Calculated properties

the Ag-Au-Zn compound AgAu$_8$Zn$_2$ (C2/m) was studied in r2SCAN, where its stiffness coefficient c$_{11}$ equals 161 GPa, its stiffness coefficient c$_{12}$ equals 135 GPa, its stiffness coefficient c$_{13}$ equals 111 GPa, its stiffness coefficient c$_{22}$ equals 168 GPa, its stiffness coefficient c$_{23}$ equals 130 GPa and its stiffness coefficient c$_{33}$ equals 170 GPa.
Within r2SCAN+rVV10, NbSe$_2$Br$_2$ (P$\bar{1}$) is found to have a stiffness coefficient c$_{44}$ of 6.5 GPa, a stiffness coefficient c$_{55}$ of 8.2 GPa, a stiffness coefficient c$_{66}$ of 40.6 GPa, a stiffness coefficient c$_{14}$ of -1.0 GPa, a stiffness coefficient c$_{15}$ of -1.3 GPa and a stiffness coefficient c$_{16}$ of 0.7 GPa.
Ni$_5$VO$_{10}$B$_2$ (Pmc2$_1$) was studied in r2SCAN+U, where its stiffness coefficient c$_{44}$ equals 118 GPa, its stiffness coefficient c$_{55}$ equals 46.7 GPa and its stiffness coefficient c$_{66}$ equals 55.7 GPa.
lanthanum ruthenium gallium boride (La$_2$Ru$_2$Ga$_2$B) (C2/m) was studied in r2SCAN, where its stiffness coefficient c$_{44}$ equals 32.4 GPa, its stiffness coefficient c$_{55}$ equals 27.6 GPa, its stiffness coefficient c$_{66}$ equals 41.0 GPa, its stiffness coefficient c$_{15}$ equals -15.1 GPa, its stiffness coefficient c$_{25}$ equals 1.8 GPa and its stiffness coefficient c$_{35}$ equals -3.2 GPa.
Within r2SCAN, the Ca-Rh-Pd-Al compound CaRhPdAl$_5$ (Imm2) is found to have a stiffness coefficient c$_{44}$ of 36.0 GPa, a stiffness coefficient c$_{55}$ of 47.3 GPa and a stiffness coefficient c$_{66}$ of 53.9 GPa.
Within r2SCAN, the La-Ir-Al compound La$_2$Ir$_3$Al (R$\bar{3}$m) is found to have a stiffness coefficient c$_{11}$ of 246 GPa, a stiffness coefficient c$_{12}$ of 77.1 GPa, a stiffness coefficient c$_{13}$ of 108 GPa, a stiffness coefficient c$_{33}$ of 263 GPa, a stiffness coefficient c$_{44}$ of 26.7 GPa and a stiffness coefficient c$_{14}$ of 2.8 GPa.
Within r2SCAN, zinc platinum oxide (Zn$_2$PtO$_4$) (P4$_3$22) is found to have a stiffness coefficient c$_{11}$ of 259 GPa, a stiffness coefficient c$_{12}$ of 131 GPa, a stiffness coefficient c$_{13}$ of 148 GPa, a stiffness coefficient c$_{33}$ of 243 GPa, a stiffness coefficient c$_{44}$ of 68.6 GPa and a stiffness coefficient c$_{66}$ of 50.5 GPa.
Within r2SCAN+U, La2NiPtO6 (P21/c) is found to have a stiffness coefficient c$_{44}$ of 70.9 GPa, a stiffness coefficient c$_{55}$ of 57.8 GPa, a stiffness coefficient c$_{66}$ of 80.0 GPa, a stiffness coefficient c$_{15}$ of 7.1 GPa, a stiffness coefficient c$_{25}$ of 4.8 GPa and a stiffness coefficient c$_{35}$ of -8.0 GPa.
Within r2SCAN, scandium telluride (Sc$_5$Te) (Cm) is found to have a stiffness coefficient c$_{11}$ of 98.9 GPa, a stiffness coefficient c$_{12}$ of 34.7 GPa, a stiffness coefficient c$_{13}$ of 37.5 GPa, a stiffness coefficient c$_{22}$ of 105 GPa, a stiffness coefficient c$_{23}$ of 47.0 GPa and a stiffness coefficient c$_{33}$ of 89.0 GPa.
ScNiRuIn (Pmmm) was studied in r2SCAN, where its stiffness coefficient c$_{44}$ equals 86.4 GPa, its stiffness coefficient c$_{55}$ equals 96.3 GPa and its stiffness coefficient c$_{66}$ equals 68.5 GPa.
Within r2SCAN+rVV10, strontium bismuth telluride (Sr$_8$Bi$_5$Te) (I$\bar{4}$) is found to have a stiffness coefficient c$_{16}$ of -1.8 GPa.
Within r2SCAN, the Sr-Cu-Al compound SrCu$_6$Al (Immm) is found to have a stiffness coefficient c$_{44}$ of 47.6 GPa, a stiffness coefficient c$_{55}$ of 34.2 GPa and a stiffness coefficient c$_{66}$ of 28.3 GPa.
niobium vanadium sulfide (NbVS$_4$) (Pm) was studied in r2SCAN+rVV10, where its stiffness coefficient c$_{46}$ equals 2.6 GPa.
Zr2Co3Ir (R-3m) was studied in r2SCAN, where its stiffness coefficient c$_{11}$ equals 314 GPa, its stiffness coefficient c$_{12}$ equals 154 GPa, its stiffness coefficient c$_{13}$ equals 126 GPa, its stiffness coefficient c$_{33}$ equals 195 GPa, its stiffness coefficient c$_{44}$ equals 82.6 GPa and its stiffness coefficient c$_{14}$ equals 17.3 GPa.
tantalum monoboride (TaB) (Cmcm) was studied in r2SCAN, where its stiffness coefficient c$_{44}$ equals 217 GPa, its stiffness coefficient c$_{55}$ equals 280 GPa and its stiffness coefficient c$_{66}$ equals 250 GPa.
lanthanum copper scandium sulfide (La$_2$CuScS$_5$) (Cmc2$_1$) was studied in r2SCAN, where its stiffness coefficient c$_{44}$ equals 33.0 GPa, its stiffness coefficient c$_{55}$ equals 49.5 GPa and its stiffness coefficient c$_{66}$ equals 39.9 GPa.